Simulation summary

compound; symmetry; functional; remark; result
monoclinic lanthanum scandate; P21/m; PET-OMat-S (machine-learned potential); -; "volume of the conventional unit cell 162.5 Å³; number of formula units Z 2"
tetragonal HfGeSi2O8; I-4m2; DFT-PBE; -; volume of the unit cell (Z = 2) 249.0 Å³
monoclinic vanadium(III) oxyfluoride; P21/m; r2SCAN+U; -; "volume of the unit cell 434.9 Å³; number of formula units Z 12; volume per atom 12.08 Å³"
β′-TaRu; -; DFT-PBEsol; -; "volume of the unit cell 30.95 Å³; number of formula units Z 1"
orthorhombic SrCuNi2F8; Cmmm; DFT-PBEsol; -; "unit cell volume 310.0 Å³; number of formula units Z 2; volume per atom 12.92 Å³"
hexagonal Li3Sb; P63/mmc; DFT-PBEsol; -; "volume of the unit cell (8 atoms) 154.2 Å³; volume per atom 19.27 Å³"
magnesium aluminate spinel; -; MACE-MPA-0 (machine-learned potential); -; "cell volume 543.2 Å³; number of atoms in the cell 56"
Ca2RuSnO6; P4/mmm; SevenNet-l3i5 (machine-learned potential); -; "cell volume V 128.3 Å³; number of formula units Z 1; volume per atom 12.83 Å³"
Sc3Ru4Sb; R-3m; DFT-r2SCAN; -; volume of the unit cell (hexagonal axes, Z = 3) 390.7 Å³
MgCdMn2Te4; R3m; DFT-r2SCAN; not the ground state; "volume of the conventional unit cell (hexagonal axes) 801.2 Å³; number of atoms in the cell 24"
Y2ScAl6; P6/mmm; LAK; -; "cell volume V 182.9 Å³; number of atoms in the cell 9"
Ba2CaWO6; Fm-3m; DFT-PBE; -; "volume of the conventional unit cell 606.8 Å³; number of atoms in the cell 40"
monoclinic BeZnTe2; Cm; DFT-HSE06; -; "cell volume 407.7 Å³; number of formula units Z 4"
tetragonal MgSnGe2O4; I4mm; rev-vdW-DF2; -; "unit-cell volume (16 atoms) 247.9 Å³; volume per atom 15.49 Å³"
monoclinic Bi4Se4I3Br; Pm; DFT-r2SCAN; -; "cell volume 411.4 Å³; number of atoms in the cell 12; volume per atom 34.29 Å³"
W3As4; I4/mmm; HISS; -; "unit cell volume 216.5 Å³; number of atoms in the cell 14; volume per atom 15.47 Å³"
hexagonal AlBNP; P-6m2; PET-OMAD-S+D3(BJ) (machine-learned potential); -; unit cell volume (4 atoms) 55.00 Å³
SiS2; P63/mmc; DFT (LDA); -; unit cell volume (Z = 2) 101.8 Å³
orthorhombic silver aluminum selenide; Ibam; DFT-PBEsol; -; conventional cell volume (16 atoms) 376.1 Å³
monoclinic Lu2Y6Ge3I8; P2/m; r2SCAN+rVV10; -; "volume of the conventional unit cell (Z = 1) 622.1 Å³; volume per atom 32.74 Å³"
orthorhombic SnPb3Se2Te2; Fmm2; r2SCAN+rVV10+SOC; -; unit cell volume (Z = 4) 1010 Å³
Mo; Im-3m; DFT-PBE; -; "volume of the conventional unit cell 31.63 Å³; number of atoms in the cell 2; volume per atom 15.81 Å³"
tetragonal Ti4Co5Zn; P4/mmm; DFT-r2SCAN; -; "unit cell volume 129.7 Å³; number of atoms in the cell 10"
ScHf2TiC4; P2/m; DFT-PBEsol; -; "unit cell volume 93.22 Å³; number of formula units Z 1"